Computed values

[r²SCAN] ZrPdAs(120) slab (space group Pmmn, orthorhombic): surface energy = 1.42 J/m2
[r²SCAN] SrCa(SO₄)₂(100) slab (space group P-1, triclinic): surface energy = 0.39 J/m2